Co4GeTi (space group P-6m2) / r2SCAN (remark: doubtful; another spin order may be lower) / total magnetization: 3.58 μB per formula unit
Sr2HfMnO6 (space group I4/m) / AM05 (remark: other calculations of this phase find no net moment) / total magnetization: 3.0 μB per formula unit